With LDA, we obtain for Ti2NbAl5 (I4/mmm) a unit cell volume of 244.6 Å³ and a number of atoms in the cell of 16.

With r2SCAN, we obtain for Ca3AlP3 (P21/c) a unit-cell volume (Z = 4) of 653.2 Å³ and a volume per atom of 23.33 Å³.

With PET-OMAD-S (machine-learned potential), we obtain for Pb2CuH6 (I4/mmm) (remark: doubtful: it relaxed to a cell whose proportions differ from the given one's by over 8%) a volume of the unit cell (18 atoms) of 189.4 Å³ and a volume per atom of 10.52 Å³.

With TM, we obtain for CrFeSi (F-43m) a volume of the unit cell of 148.4 Å³ and a number of atoms in the cell of 12.

With r2SCAN, we obtain for Ag2PdSn (P21/m) a cell volume of 142.3 Å³ and a number of atoms in the cell of 8.

With r²SCAN0, we obtain for CsCl-type rhodium aluminide a unit-cell volume of 25.78 Å³ and a number of formula units Z of 1.

Calculations on σ-nickel(II) pyrophosphate with r²SCAN+rVV10 (remark: not the ground state) yield a cell volume of 224.8 Å³ and a number of atoms in the cell of 22.

Calculations on PbTi2SnO6 (P4mm) with PBEsol yield a unit-cell volume (10 atoms) of 129.6 Å³ and a volume per atom of 12.96 Å³.

Calculations on MnP (Pnma) with LDA yield a volume of the unit cell of 87.25 Å³, a number of formula units Z of 4 and a volume per atom of 10.91 Å³.

Calculations on MoSi2-type Ti2Zn (I4/mmm) with HSE06 yield a unit cell volume (Z = 2) of 96.94 Å³.

Calculations on Ge3SiO8 (C2/m) with PET-OMat-S+D3(BJ) (machine-learned potential) yield a cell volume of 219.4 Å³, a number of formula units Z of 2 and a volume per atom of 9.142 Å³.

Calculations on C4H6Se4 (P21/c) with vdW-DF2 yield a unit-cell volume (Z = 2) of 408.3 Å³ and a volume per atom of 14.58 Å³.